| Compound | Symmetry | Functional | Result |
|---|---|---|---|
| Sn6SSe3Te2 | P3m1 | r2SCAN | unit cell volume (Z = 1) 346.4 Å³ |
| Ca2Ba2Sb2O | I4/mmm | r2SCAN+rVV10 | volume of the unit cell (Z = 2) 420.1 Å³ |
| PtZrS2Se2 | C2/m | vdW-DF-C09 | cell volume V 253.6 Å³; number of atoms in the cell 12 |
| BiY3Te2 | Immm | r2SCAN+rVV10 | unit cell volume (Z = 2) 355.9 Å³ |
| RuZnO4 | Cmmm | r2SCAN | conventional cell volume 126.7 Å³; number of formula units Z 2; volume per atom 10.56 Å³ |
| AlZr2N | R-3m | SevenNet-0 (machine-learned potential) | unit-cell volume (hexagonal axes, Z = 3) 200.5 Å³ |
| Ti3NiSi4 | Pm | PBE | unit cell volume 113.8 Å³; number of atoms in the cell 8 |
| Zn4AuNi2 | I4/mmm | r2SCAN | unit-cell volume 200.2 Å³; number of atoms in the cell 14; volume per atom 14.30 Å³ |
| TlRbTeSe4 | Cm | r2SCAN+rVV10 | cell volume 426.2 Å³; number of formula units Z 2 |
| B2AsP | R3m | r2SCAN | volume of the unit cell (hexagonal axes) 303.9 Å³; number of atoms in the cell 24 |
| ordered Ba2Ge0.5Si0.5 | P4/mmm | r2SCAN | cell volume 256.4 Å³; number of atoms in the cell 6 |
| NbCs2I6 | Fm-3m | WC | volume of the unit cell 1478 Å³; number of formula units Z 4 |